Computed values

LaPdAl in Pnma / HSE06 / unit cell volume (Z = 4): 264.0 Å³ / volume per atom: 22.00 Å³
AlGa₄BN₆ in R3 / HSE06 / unit-cell volume (hexagonal axes): 364.8 Å³ / number of formula units Z: 3 / volume per atom: 10.13 Å³
Al₃PdLu₃Ge₂ in P-62m / r2SCAN+rVV10 / cell volume (9 atoms): 166.5 Å³
Pr4N3 in R-3m / r2SCAN / unit cell volume (hexagonal axes): 440.6 Å³ / number of atoms in the cell: 21 / volume per atom: 20.98 Å³
Y₂BC₂ in I4/mmm / optB86b-vdW / unit cell volume: 142.8 Å³ / number of formula units Z: 2
GaCd₇Si₇BAs₁₂P₄ in P1 / B3LYP / volume of the conventional unit cell: 750.1 Å³ / number of atoms in the cell: 32
SrCuP in F-43m / PBEsol / volume of the conventional unit cell: 268.5 Å³ / number of formula units Z: 4 / volume per atom: 22.38 Å³
HfU₃Sb₅ in P6₃/mcm / r2SCAN / unit cell volume: 474.3 Å³ / number of atoms in the cell: 18
PtRh in R-3m / PET-OMat-S (machine-learned potential) / conventional cell volume (hexagonal axes): 178.1 Å³ / number of atoms in the cell: 12
Pb₄Ag in Ccce / r2SCAN / unit cell volume: 582.4 Å³ / number of atoms in the cell: 20 / volume per atom: 29.12 Å³
VMoS2Se2 in C2/m / r2SCAN+rVV10 / cell volume (Z = 2): 228.0 Å³ / volume per atom: 19.00 Å³
Ti₂NaCl₆ in P-31m / PBEsol (remark: doubtful: it relaxed to a cell whose proportions differ from the given one's by over 8%) / cell volume (9 atoms): 206.0 Å³ / volume per atom: 22.89 Å³
NbLa₂KO₆ in C2/m / PET-OMat-S (machine-learned potential) / unit cell volume (Z = 4): 646.4 Å³
hexagonal diamond Si in P63/mmc / PBEsol / conventional cell volume: 80.13 Å³ / number of atoms in the cell: 4
HfPd₂O₅ in P-1 / r2SCAN / unit cell volume (Z = 8): 737.9 Å³ / volume per atom: 11.53 Å³
Ir₃Ca₂As₄ in P4mm / PBEsol / unit cell volume: 167.8 Å³ / number of formula units Z: 1 / volume per atom: 18.64 Å³
Sc2GaAlO6 in Cm / PBEsol / conventional cell volume (20 atoms): 218.0 Å³
ordered SrZr₀.₅Hf₀.₅O₃ in P4/mmm / PBE / conventional cell volume (10 atoms): 143.6 Å³
GaRuH₆ in R-3 / PBEsol / cell volume (hexagonal axes): 172.2 Å³ / number of formula units Z: 3
Al₁₅CoGe₁₆O₄₈ in P312 / r2SCAN / volume of the unit cell (Z = 1): 931.2 Å³
KSe₃Br in R3m / r2SCAN / cell volume (hexagonal axes, 15 atoms): 529.3 Å³
Sr4Mg3Zn5N8 in P3m1 / r2SCANh / volume of the unit cell: 272.8 Å³ / number of formula units Z: 1
Li2Mn2GeO5 in Cmc21 / r2SCAN+U / unit cell volume (Z = 4): 463.2 Å³
AgThSbO in P4/nmm / r2SCAN / cell volume (8 atoms): 164.4 Å³ / volume per atom: 20.55 Å³